Simulation summary

Li4Co3Sn3Sb2O16 (Cm)
functional: r²SCAN+U+rVV10
volume of the unit cell: 618.8 Å³
number of atoms in the cell: 56
volume per atom: 11.05 Å³

cubic Th2Ir6B (Fm-3m)
functional: r²SCAN
volume of the unit cell: 592.9 Å³
number of atoms in the cell: 36
volume per atom: 16.47 Å³

tetragonal KMn2HS2 (P4/mmm)
functional: r²SCAN
volume of the unit cell (6 atoms): 110.0 Å³

Ga3AlN4 (Pm)
functional: r²SCAN+rVV10
volume of the unit cell: 88.56 Å³
number of formula units Z: 1
volume per atom: 11.07 Å³